LDA run on berndtite (SnS₂) (P-3m1), 2D form, 3L finished: cleaving energy = 0.22 J m⁻²
PBE+D3(BJ) run on GaS (R-3m), 2D form, 3L finished: cleaving energy = 0.31 J m⁻²
PBE+D3(BJ) run on BiPTa₂O₄S₄ (Cm), 2D form, 2L finished: cleaving energy = 0.38 J m⁻²
PBE+D3(BJ) run on Hf₂VS₄Se₂ (Cm), 2D form, layer count 1 finished: cleaving energy = 0.46 J m⁻²
PBE+D3 run on In₂Ga₂SSe₃ (Cm), 2D form, 2L finished: cleaving energy = 0.31 J m⁻²
rVV10 run on TaSnTe₄ (P2/m), 2D form, layer count 1 finished: cleaving energy = 0.43 J m⁻²
rev-vdW-DF2 run on Nb₃MoS₈ (Cm), 2D form, 2L finished: cleaving energy = 0.47 J m⁻²
PET-MAD-S 1.6+D3(BJ) (machine-learned potential) run on MoSSe (P-3m1), 2D form, 4L finished: cleaving energy = 0.48 J m⁻²
rev-vdW-DF2 run on Ge2C3 (R3m), sheet, 1 layer (remark: doubtful) finished: cleaving energy = 0.52 J m⁻²
PET-OMat-S+D3(BJ) (machine-learned potential) run on BiSbSeTe₂ (R3m), 2D form, 3L finished: cleaving energy = 0.40 J m⁻²
MACE-MPA-0+D3(BJ) (machine-learned potential) run on ordered Hf₀.₅Zr₀.₅S₂ (P2/m), 2D form, layer count 1 finished: cleaving energy = 0.42 J m⁻²
PBE+D3(BJ) run on 1T-PtSSe, 2D form, 5L finished: cleaving energy = 0.77 J m⁻²